DFT results

| Compound | Space group | Theory | Unit cell volume (12 atoms) [Å³] |
|---|---|---|---|
| ZnHg2SeTe2 | Imm2, #44 | Stillinger-Weber (force field) | 358.0 |